Simulation summary

film of t-ZrO₂(001) on cubic ZrN(100)
functional: r²SCAN+rVV10
remark: this method missed its lab check
bulk static dielectric constant of the film material along the film normal: 18.1
bulk high-frequency dielectric constant of the film material along the film normal: 4.73

film of rhombohedral YOF(0001) on hexagonal Co(0001)
functional: r²SCAN+rVV10
remark: this method missed its lab check
bulk static dielectric constant of the film material along the film normal: 11.3
bulk high-frequency dielectric constant of the film material along the film normal: 3.11

film of cubic BaZrO₃(100) (distorted by relaxation) on face-centered cubic Pt(100)
functional: r²SCAN+rVV10
remark: this method missed its lab check
bulk static dielectric constant of the film material along the film normal: 50.1
bulk high-frequency dielectric constant of the film material along the film normal: 4.51